DFT results

intermetallic Ni2In2Ga (P-3m1) | GGA-PBEsol | volume of the conventional unit cell (5 atoms): 79.75 Å³ | volume per atom: 15.95 Å³